Ti3Cu3Sb4 [R-3m]; r2SCAN+rVV10; unit cell volume (hexagonal axes): 569.4 Å³; number of atoms in the cell: 30
K2LaAgI6 [P-3m1]; PBEsol; unit cell volume: 422.5 Å³; number of atoms in the cell: 10; volume per atom: 42.25 Å³
WC-type vanadium mononitride [P-6m2]; LDA; unit cell volume (2 atoms): 16.33 Å³; volume per atom: 8.166 Å³
lanthanum actinium silver germanide (LaAcAg2Ge2) [P-3m1]; r2SCAN; unit cell volume: 151.1 Å³; number of formula units Z: 1; volume per atom: 25.19 Å³
W3Al4 intermetallic [I4/mmm]; PBEsol; unit cell volume: 212.4 Å³; number of formula units Z: 2
cadmium mercury telluride (Cd3HgTe4) [R3m]; PBEsol; unit cell volume (hexagonal axes): 823.7 Å³; number of atoms in the cell: 24
TiRuRhAl [P4mm]; TPSS; unit cell volume (4 atoms): 55.81 Å³; volume per atom: 13.95 Å³
ZnCd3Hg2Se4Te2 [Cm]; Stillinger-Weber (force field); unit cell volume (24 atoms): 688.1 Å³
TaW2Ti intermetallic [Imm2]; HSE06; unit cell volume (Z = 2): 131.5 Å³
HgCdTeSe [P4/mmm]; r2SCAN; unit cell volume: 103.5 Å³; number of formula units Z: 1
lutetium chromium vanadium sulfide (LuCr2VS6) [R-3]; r2SCAN+rVV10; unit cell volume (hexagonal axes, 30 atoms): 569.4 Å³
Pt2GeSn [Fdd2]; r2SCAN; unit cell volume: 1190 Å³; number of formula units Z: 16; volume per atom: 18.60 Å³